DFT results

At the r2SCAN+rVV10 level, Sr₂PtGe (#38) (species: Ag Cu Ir Ni Pd Rh Zn) shows an energy given off on taking up solid Ag of 0.21 eV per Ag atom, a mass that the first step takes up as Ag of 8.1 %, an energy given off on taking up solid Cu of 0.00 eV per Cu atom, a mass that the first step takes up as Cu of 3.6 %, an energy given off on taking up solid Ir of 0.42 eV per Ir atom and a mass that the first step takes up as Ir of 34.7 %.